Simulation summary

r²SCAN, harmonic predicts that Ti5CN4 (I4/m) has an edge wavenumber ratio ν_high/ν_low for the first gap in the r2SCAN lattice vibration spectrum (1 in the absence of a gap) of 1.48, a r2SCAN zero-point vibrational energy of 75.5 meV per atom and a DFT (r2SCAN) vibrational entropy at T = 298 K of 145 J/(mol K).

As measured, Al2Si2O7 (phase not stated) has a standard entropy of 32.612 cal/(mol K) (298 K). r²SCAN, harmonic predicts that Al2Si2O7 (C2/c) has an edge wavenumber ratio ν_high/ν_low for the first gap in the r2SCAN lattice vibration spectrum (1 in the absence of a gap) of 1.06, a r2SCAN zero-point vibrational energy of 100.2 meV per atom and a DFT (r2SCAN) vibrational entropy at T = 298 K of 132 J/(mol K).

r²SCAN, harmonic gives HfTi2N2 (Immm) an edge wavenumber ratio ν_high/ν_low for the first gap in the r2SCAN lattice vibration spectrum (1 in the absence of a gap) of 1.42, a r2SCAN zero-point vibrational energy of 67.3 meV per atom and a DFT (r2SCAN) vibrational entropy at T = 298 K of 93.5 J/(mol K).

harmonic phonons (r²SCAN, with PBEsol+U's Born charges) predicts that Li4Ni3Ti2O9 (C2/m) has an edge wavenumber ratio ν_high/ν_low for the first gap in the r2SCAN lattice vibration spectrum (1 in the absence of a gap) of 1, a r2SCAN zero-point vibrational energy of 68.2 meV per atom, a DFT (r2SCAN) vibrational entropy at T = 298 K of 293 J/(mol K), a molar heat capacity at constant volume at 298 K (harmonic, r²SCAN) of 344 J/(mol K) and a volumetric lattice heat capacity CV/V at 298 K from r2SCAN harmonic phonons of 3.64 MJ/(m³·K).

r²SCAN, harmonic predicts that full-Heusler Co2FeAl has an edge wavenumber ratio ν_high/ν_low for the first gap in the r2SCAN lattice vibration spectrum (1 in the absence of a gap) of 1.23, a r2SCAN zero-point vibrational energy of 47.6 meV per atom and a DFT (r2SCAN) vibrational entropy at T = 298 K of 90.0 J/(mol K).

r²SCAN, harmonic gives Mg3HgTe4 (P-43m) an edge wavenumber ratio ν_high/ν_low for the first gap in the r2SCAN lattice vibration spectrum (1 in the absence of a gap) of 1.72, a r2SCAN zero-point vibrational energy of 25.9 meV per atom and a DFT (r2SCAN) vibrational entropy at T = 298 K of 335.2 J/(mol K).

r²SCAN, harmonic predicts that La3PbC (Pm-3m) has an edge wavenumber ratio ν_high/ν_low for the first gap in the r2SCAN lattice vibration spectrum (1 in the absence of a gap) of 1.12, a r2SCAN zero-point vibrational energy of 22.5 meV per atom and a DFT (r2SCAN) vibrational entropy at T = 298 K of 223.5 J/(mol K).

r²SCAN+rVV10, harmonic predicts that AgCuSb2Te2S2 (Cmc21) has an edge wavenumber ratio ν_high/ν_low for the first gap in the r2SCAN lattice vibration spectrum (1 in the absence of a gap) of 1.26, a r2SCAN zero-point vibrational energy of 24.1 meV per atom and a DFT (r2SCAN) vibrational entropy at T = 298 K of 342.4 J/(mol K).

r²SCAN+rVV10, harmonic gives Hf3Se2 (P63/mmc) an edge wavenumber ratio ν_high/ν_low for the first gap in the r2SCAN lattice vibration spectrum (1 in the absence of a gap) of 1, a r2SCAN zero-point vibrational energy of 28.6 meV per atom and a DFT (r2SCAN) vibrational entropy at T = 298 K of 173.5 J/(mol K).

r²SCAN, harmonic predicts that MoTc4Si3 (I4/mcm) has an edge wavenumber ratio ν_high/ν_low for the first gap in the r2SCAN lattice vibration spectrum (1 in the absence of a gap) of 1, a r2SCAN zero-point vibrational energy of 42.8 meV per atom and a DFT (r2SCAN) vibrational entropy at T = 298 K of 217.6 J/(mol K).

harmonic phonons (r²SCAN, with PBEsol's Born charges) gives Gd2Ti2O7 (Fd-3m) an edge wavenumber ratio ν_high/ν_low for the first gap in the r2SCAN lattice vibration spectrum (1 in the absence of a gap) of 1.14, a r2SCAN zero-point vibrational energy of 61.8 meV per atom, a DFT (r2SCAN) vibrational entropy at T = 298 K of 245 J/(mol K) and a molar heat capacity at constant volume at 298 K (harmonic, r²SCAN) of 216 J/(mol K).

r²SCAN, harmonic predicts that Y4In2O (I4/mmm) (element: O) has an edge wavenumber ratio ν_high/ν_low for the first gap in the r2SCAN lattice vibration spectrum (1 in the absence of a gap) of 1.49, a r2SCAN zero-point vibrational energy of 27.6 meV per atom, a DFT (r2SCAN) vibrational entropy at T = 298 K of 269.5 J/(mol K), an average vibrational frequency of O (r2SCAN) of 318 cm⁻¹, a ⟨F⟩_O (r²SCAN) of 115 N/m and a single-axis r.m.s. atomic displacement √⟨u²⟩ of O at T = 0 K (r2SCAN meta-GGA) of 0.0832 Å.